a-Si3N4, Sc_Si defect | HSE06 (remark: this method failed its lab check in oxides; a learned potential made the glass; the carrier often lies away from the defect) | SD of the (0/-1) level above EV over sites: 0.42 eV